At the r2SCAN meta-GGA level, CuAgAuAl [F-43m] shows a mean Bader charge (Cu) of 0.20 e, a mean Bader charge (Ag) of -0.48 e, a mean Bader charge (Au) of -1.43 e and a mean Bader charge (Al) of 1.72 e.
At the r2SCAN+rVV10 level, C6H10Ba2O12S2 [P21/m] shows a mean Bader charge (Ba) of 1.71 e, a mean Bader charge (H) of 0.51 e, a mean Bader charge (C) of 0.15 e, a mean Bader charge (O) of -1.34 e and a mean Bader charge (S) of 3.34 e.